Computed values

formula & space group & functional & result \\
\hline
tetragonal MgTiNi$_{2}$Bi$_{2}$ & I$\bar{4}$2d & PBEsol & unit cell volume 448.5 Å³; number of formula units Z 4 \\
Ba2ZrSnO6 & Fm-3m & PET-OMat-S (machine-learned potential) & cell volume V 596.5 Å³; number of atoms in the cell 40 \\
tetragonal Pd$_{5}$Tl$_{2}$Se$_{2}$ & P4/mmm & r2SCAN+rVV10 & unit-cell volume 174.2 Å³; number of atoms in the cell 9 \\
orthorhombic VMo$_{3}$Ge$_{8}$ & Immm & PBEsol & cell volume V (24 atoms) 353.2 Å³ \\
tetragonal Cu$_{2}$ZnZrSe$_{4}$ & I$\bar{4}$2m & r2SCAN & cell volume V 369.7 Å³; number of atoms in the cell 16; volume per atom 23.11 Å³ \\
Rh2PtZn & I-4m2 & r2SCAN & cell volume (8 atoms) 112.0 Å³ \\
MgAgCu2 & I4/mmm & PBEsol & unit cell volume 113.8 Å³; number of atoms in the cell 8; volume per atom 14.22 Å³ \\
monoclinic Ag$_{8}$In$_{8}$Te$_{15}$Se & C2 & HSEsol & unit-cell volume (64 atoms) 2076 Å³ \\
BeMg3TeS3 & R3m & HSE12 & cell volume (hexagonal axes, 24 atoms) 541.6 Å³; volume per atom 22.57 Å³ \\
La2Ni2Ga & Cmmm & PBEsol & cell volume 206.3 Å³; number of atoms in the cell 10 \\
NaCl & - & revPBE & volume of the conventional unit cell 197.7 Å³; number of formula units Z 4 \\
monoclinic Ti$_{4}$CoSe$_{8}$ & C2/m & PBEsol & cell volume V (Z = 2) 485.0 Å³ \\
tetragonal RbNb$_{4}$O$_{6}$ & P4/mmm & r2SCAN & unit cell volume (11 atoms) 143.9 Å³ \\
hexagonal Zn$_{2}$GaO$_{2}$N & P6$_{3}$mc & r2SCAN & volume of the unit cell (12 atoms) 139.7 Å³ \\
hexagonal Ca$_{2}$SSe & P$\bar{6}$m2 & PBE+D3 & volume of the unit cell 119.8 Å³; number of formula units Z 1; volume per atom 29.94 Å³ \\
RuCu2Al & P-3m1 & RPBE & cell volume (4 atoms) 54.60 Å³; volume per atom 13.65 Å³ \\
monoclinic Mg$_{2}$NaInSe$_{4}$ & Cm & Hartree-Fock & cell volume (16 atoms) 474.4 Å³ \\
trigonal Pb$_{2}$TeSe$_{6}$ & P$\bar{3}$1m & rev-vdW-DF2 & unit cell volume 235.4 Å³; number of atoms in the cell 9; volume per atom 26.16 Å³ \\
trigonal ZrMo$_{2}$O$_{8}$ & P$\bar{3}$m1 & PBE+D3(BJ) & unit cell volume (11 atoms) 177.2 Å³ \\
Cd2HgSe3 & Cc & Stillinger-Weber (force field) & cell volume 668.0 Å³; number of atoms in the cell 24; volume per atom 27.84 Å³ \\
orthorhombic VWB$_{3}$ & Cmcm & PBE & unit cell volume 179.0 Å³; number of formula units Z 4 \\
ordered Rb$_{0.5}$K$_{1.5}$ZnSe$_2$ & Cm, No. 8 & PBEsol & unit-cell volume 588.5 Å³; number of atoms in the cell 20 \\
hexagonal GaS & - & rVV10 & conventional cell volume 178.2 Å³; number of formula units Z 4 \\
orthorhombic Sb$_{2}$O$_{5}$ & Cmmm & SevenNet-0 (machine-learned potential) & volume of the unit cell 197.7 Å³; number of atoms in the cell 14 \\